[PET-OMAD-S (machine-learned potential)] rhombohedral Hf3Ge3N8 (R3): unit cell volume (hexagonal axes) = 554.5 Å³, number of formula units Z = 3
[MACE-MPA-0 (machine-learned potential)] tetragonal CdTi (P4/nmm): unit cell volume = 76.98 Å³, number of atoms in the cell = 4
[BEEF-vdW] orthorhombic Co2Pd3 (Cmmm): unit cell volume (Z = 2) = 141.2 Å³
[DFT (r2SCAN)] orthorhombic SnSr (Cmcm): unit cell volume = 279.2 Å³, number of atoms in the cell = 8
[DFT-PBEsol] rhombohedral HgZrS2 (R-3m): unit cell volume (hexagonal axes, Z = 3) = 281.5 Å³, volume per atom = 23.46 Å³
[hybrid DFT (HSE06)] tetragonal PZT 25/75 (I4mm): unit cell volume = 552.8 Å³, number of atoms in the cell = 40, volume per atom = 13.82 Å³
[SevenNet-0 (machine-learned potential)] orthorhombic Hf2YKO6 (Amm2): unit cell volume (20 atoms) = 280.7 Å³
[DFT-PBE] rhombohedral Sn2Pd4ZrTm (R-3m): unit cell volume (hexagonal axes) = 450.0 Å³, number of atoms in the cell = 24, volume per atom = 18.75 Å³
[DFT-PBEsol] CdMg3S3Se (P3m1): unit cell volume (8 atoms) = 191.5 Å³
[DFT-PBE] tetragonal PdRuGe (P4/nmm): unit cell volume (6 atoms) = 93.89 Å³
[DFT (r2SCAN)] trigonal ZnMg2O3 (P-3m1): unit cell volume = 56.46 Å³, number of atoms in the cell = 6, volume per atom = 9.410 Å³
[Stillinger-Weber (force field)] Hg2ZnSSe2 (Cm): unit cell volume (Z = 2) = 302.9 Å³
[DFT (r2SCAN)] tetragonal Pt3IrRh12 (P4/mmm): unit cell volume = 224.5 Å³, number of atoms in the cell = 16
[DFT (r2SCAN)] trigonal AlCu3LiSbO6 (P312): unit cell volume (24 atoms) = 264.5 Å³
[r2SCAN+SOC] hexagonal Zn2Ba2SiGe (P-6m2): unit cell volume = 163.5 Å³, number of formula units Z = 1
[DFT-PBEsol] orthorhombic GaIn4AsSb4 (Imm2): unit cell volume = 641.2 Å³, number of formula units Z = 2
[PET-MAD-S 1.6 (machine-learned potential)] orthorhombic PbSi2Ge3 (Imm2): unit cell volume (Z = 2) = 292.0 Å³
[SevenNet-l3i5 (machine-learned potential)] CsSn2AsBr2 (P-6m2): unit cell volume (6 atoms) = 213.3 Å³
[rev-vdW-DF2] B11 ZrAg (P4/nmm): unit cell volume = 80.09 Å³, number of formula units Z = 2
[vdW-DF3-opt2] hexagonal RbScSe2O6 (P6_3mc): unit cell volume = 326.0 Å³, number of formula units Z = 2
[DFT (r2SCAN)] orthorhombic Pt3Ta2S8 (Pbam): unit cell volume (26 atoms) = 537.7 Å³
[DFT (r2SCAN)] Mg2InSbO6 (R3): unit cell volume (hexagonal axes, 30 atoms) = 335.7 Å³
[r2SCAN+rVV10] Ge6Ir4Te3Se3 (R-3): unit cell volume (hexagonal axes, 96 atoms) = 2041 Å³, volume per atom = 21.26 Å³
[PET-MAD-S 1.6 (machine-learned potential)] tetragonal AlBP2 (P-4m2): unit cell volume (Z = 1) = 63.10 Å³